First-principles data

r2SCAN run on tetragonal TiZrO4 [P-4m2] finished: unit cell volume = 63.44 Å³, number of formula units Z = 1, volume per atom = 10.57 Å³
r2SCAN run on Na4Ca2SiP4 [Cc] finished: unit-cell volume (Z = 4) = 999.7 Å³
PET-OMat-S (machine-learned potential) run on monoclinic GaAlP2 [C2/m] finished: volume of the unit cell = 339.8 Å³, number of formula units Z = 4
r2SCAN+rVV10 run on MgInGaSe4 [I-4] finished: volume of the unit cell = 369.2 Å³, number of formula units Z = 2
PBEsol run on cubic RbZnH3 [Pm-3m] finished: conventional cell volume = 59.03 Å³, number of formula units Z = 1, volume per atom = 11.81 Å³
r2SCAN run on tetragonal LiPdPSe4 [I4/mcm] finished: volume of the unit cell = 703.6 Å³, number of atoms in the cell = 28
PET-MAD-S 1.6 (machine-learned potential) run on orthorhombic Hf2InB2 [Cmmm] (remark: doubtful: it relaxed to a cell whose proportions differ from the given one's by over 8%) finished: unit cell volume (10 atoms) = 152.0 Å³
PBEsol run on tetragonal ScNbCo2 [P4/mmm] finished: volume of the conventional unit cell = 57.63 Å³, number of formula units Z = 1
r2SCAN+rVV10 run on trigonal GaAlSb2 [P3m1] finished: unit-cell volume = 115.3 Å³, number of atoms in the cell = 4
PBE run on orthorhombic Rb2PbBi2 [Ibam] finished: unit-cell volume (Z = 4) = 984.6 Å³
SCAN run on orthorhombic NbSi3CGe3 [Pmm2] finished: cell volume = 151.8 Å³, number of formula units Z = 1
r2SCAN run on rhombohedral LiNbNi2As2 [R3m] finished: volume of the conventional unit cell (hexagonal axes) = 267.7 Å³, number of atoms in the cell = 18, volume per atom = 14.87 Å³
GFN1-xTB (tight binding) run on monoclinic SbB3N4 [Cm] finished: unit cell volume = 148.4 Å³, number of atoms in the cell = 16
PET-OMat-S (machine-learned potential) run on NbW5Mo2 [P4/mmm] finished: unit cell volume = 260.7 Å³, number of formula units Z = 2, volume per atom = 16.29 Å³
r2SCAN run on hexagonal SrAlSn [P-6m2] finished: conventional cell volume = 262.7 Å³, number of atoms in the cell = 9, volume per atom = 29.19 Å³
r2SCAN+rVV10 run on tetragonal zirconium oxysulfide [P4/nmm] finished: conventional cell volume (6 atoms) = 82.08 Å³, volume per atom = 13.68 Å³